KNa$_2$Hg$_4$ (I4/mmm, #139) by r²SCAN → N(E$_F$) with SOC 0.38 per eV per atom
Mg$_5$In$_2$Sn (Immm, #71) by r²SCAN → N(E$_F$) with SOC 0.36 per eV per atom
Ba$_3$TaO$_6$ (C2/m, #12) by r²SCAN → N(E$_F$) with SOC 0.48 per eV per atom
Ca$_2$SnAs$_2$ (P4/mbm, #127) by r2SCAN+rVV10 → N(E$_F$) with SOC 0.61 per eV per atom
Ti2FePdPt2Al2 (P-4m2) by r²SCAN → N(E$_F$) with SOC 0.49 per eV per atom
Sc2Ru5B2Sb (P4/mbm) by r²SCAN → N(E$_F$) with SOC 0.54 per eV per atom
Pt$_5$Ge$_2$ (C2/c, #15) by r²SCAN → N(E$_F$) with SOC 0.48 per eV per atom
GdPt$_3$ (Pm$\bar{3}$m, #221) by r²SCAN → N(E$_F$) with SOC 0.74 per eV per atom
La6Sn2Te3Se (C2/m) by r2SCAN+rVV10 → N(E$_F$) with SOC 0.37 per eV per atom
Nb$_4$AlSnC$_2$ (P$\bar{6}$m2, #187) by r²SCAN → N(E$_F$) with SOC 0.44 per eV per atom
Ca$_3$Au$_2$Ga$_7$ (R$\bar{3}$m, #166) by r²SCAN → N(E$_F$) with SOC 0.35 per eV per atom
Li$_4$Th$_3$Si$_4$ (Immm, #71) by r²SCAN → N(E$_F$) with SOC 0.37 per eV per atom
Ca$_4$Zr$_3$TaN$_8$ (R$\bar{3}$m, #166) by r²SCAN → N(E$_F$) with SOC 0.13 per eV per atom, atomisation energy per atom including spin-orbit effects 6.13 eV atom⁻¹
Ta3Al2 (P4132) by r²SCAN → N(E$_F$) with SOC 0.55 per eV per atom, atomisation energy per atom including spin-orbit effects 6.26 eV atom⁻¹
HfCoCuIn (F-43m) by r²SCAN → N(E$_F$) with SOC 0.32 per eV per atom
LaAu$_2$Ga (P6$_3$/mmc, #194) by r²SCAN → N(E$_F$) with SOC 0.52 per eV per atom
ordered Ti$_7$Ta$_{0.5}$Nb$_{0.5}$ (Amm2, #38) by r²SCAN → N(E$_F$) with SOC 0.95 per eV per atom, atomisation energy per atom including spin-orbit effects 4.87 eV atom⁻¹
Au$_5$In$_3$ (Cmmm, #65) by r²SCAN → N(E$_F$) with SOC 0.35 per eV per atom
Hf$_2$PtGe$_2$ (C2/m, #12) by r²SCAN → N(E$_F$) with SOC 0.27 per eV per atom
Ta3AsSe3 (P63/m) by r²SCAN → N(E$_F$) with SOC 0.31 per eV per atom
Mg$_{14}$VSn (Amm2, #38) by r²SCAN → N(E$_F$) with SOC 0.36 per eV per atom
C$_{28}$H$_{14}$I$_2$N$_4$S$_{12}$ (P$\bar{1}$, #2) by r2SCAN+rVV10 → N(E$_F$) with SOC 0.12 per eV per atom
Sc3SbTe3 (I4132) by r2SCAN+rVV10 → N(E$_F$) with SOC 0.08 per eV per atom
Y$_2$Au$_6$Ga (P$\bar{3}$m1, #164) by r²SCAN → N(E$_F$) with SOC 0.38 per eV per atom
BiIn$_3$Te$_2$ (I4/mmm, #139) by r2SCAN+rVV10 → N(E$_F$) with SOC 0.34 per eV per atom
Cr$_2$NiPt$_9$ (P4/mmm, #123) by r²SCAN → N(E$_F$) with SOC 1.20 per eV per atom, atomisation energy per atom including spin-orbit effects 5.06 eV atom⁻¹
Pt$_4$GaSb (P4/mmm, #123) by r²SCAN → N(E$_F$) with SOC 0.30 per eV per atom
Sc$_4$ZrSb$_5$ (Immm, #71) by r2SCAN+rVV10 → N(E$_F$) with SOC 0.26 per eV per atom
Rb2U3NpO12 (R-3m) by r²SCAN → N(E$_F$) with SOC 0.62 per eV per atom
Sr$_2$GaBiP (P2$_1$/m, #11) by r2SCAN+rVV10 → N(E$_F$) with SOC 0.46 per eV per atom
Am2Ti3O8 (C2/m) by r2SCAN+U → N(E$_F$) with SOC 0.52 per eV per atom
Ag$_2$CdSnTe$_2$Se$_2$ (Fmm2, #42) by r2SCAN+rVV10 → N(E$_F$) with SOC 0.00 per eV per atom